Simulation summary

NaMnSi2O6 (C2/c); r²SCAN+U; stiffness coefficient c44: 69.6 GPa; stiffness coefficient c55: 46.0 GPa; stiffness coefficient c66: 71.5 GPa; stiffness coefficient c15: 2.4 GPa; stiffness coefficient c25: 14.3 GPa; stiffness coefficient c35: 3.2 GPa
RbY(SeO3)Cl2 (P-1); r2SCAN; energy above hull (E_hull): 0.0 meV per atom; E_coh: 4.54 eV/atom; density: 3.19 g cm⁻³
MoTaNbAl9 (#42); MACE-MPA-0 (machine-learned potential); enthalpy of formation: -0.36 eV/atom
La3Y2Sn3 (#193), neutral Y(i), 32-atom cell, from the pure elements; rMS-RPBEl (remark: doubtful: it includes the strain energy of another functional's geometry); energy of formation: 1.47 eV
ZrO2, As migration by the interstitial mechanism, monoclinic, charge -1; RPA+ on HSE06's orbitals (remark: this method missed its lab check); diffusion barrier in the (1 0 0) plane: 1.85 eV
Ba(OH)I (Pnma), interstitial H, in the growth that favours it most; r²SCAN+rVV10 with HSE06 band edges; defect formation energy at the valence band maximum (q = +1): -1.38 eV; defect formation energy at the valence band maximum (q = 0): 2.90 eV; defect formation energy at the valence band maximum (q = -1): 5.44 eV
β-Si3N4 (#176), Ge(Si)-Si(N); r2SCAN (remark: some electrons of Ge_Si–Si_N(-3) may be the host's own; Ge_Si–Si_N can rearrange into a lower defect); metastable triple acceptor level (-2/-3) above Ev: 4.55 eV
NbPt3 (#59), (001) face, terminated by 2 Pt, with NbPt beneath; r2SCAN; isotropic part of the surface stress tensor (positive for tension): 2.8 N/m